Calculated properties

r2SCAN predicts that PtRh5Mg2B2 in No. 127 has an average net Bader charge per Mg atom of 1.63 e, an average net Bader charge per Rh atom of -0.57 e, an average net Bader charge per Pt atom of -0.51 e and an average net Bader charge per B atom of 0.04 e.
HSE06 predicts that TiMoReS6 in P3m1 (remark: doubtful: it includes the strain energy of another functional's geometry) has a formation energy of -0.84 eV per atom.
r2SCAN gives Ga8MnZr2 in No. 123 a shortest Mn–Ga distance of 2.46 Å, a shortest Ga–Ga bond length of 2.73 Å and a shortest Zr–Ga distance of 2.87 Å.
r2SCAN+U predicts that Mn3OF5 in No. 12 (T/K = 300) has a frequency below which phonons contribute 50% of κL in 100 nm grains of 82 cm-1 and a frequency below which phonons contribute 90% of κL in 100 nm grains of 199 cm-1.
r2SCAN gives a phosphorus-for-nitrogen substitution next to a scandium-for-gallium substitution (P_N–Sc_Ga) in alpha-GaN (remark: P_N–Sc_Ga(+6) can rearrange into a lower defect; P_N–Sc_Ga(+6) may not be converged) a (+1/+6) charge transition level above the VBM of -0.56 eV.
HLE16 gives Sn2Au4Ba2SeS5Te2 in No. 1 (lattice fixed to that of Ba2Ag4Sn2SeS5Te2) (remark: doubtful) an electron effective mass of 1.08 m₀.
r2SCAN predicts that Pd9TiSb2 in No. 123 has a product of resistivity and electron mean free path along the least favourable axis of 28.2 ×10⁻¹⁶ Ω m².
OFR2 gives MgCuSb2 in P4/nmm an average volume per atom of 21.2 Å³ per atom.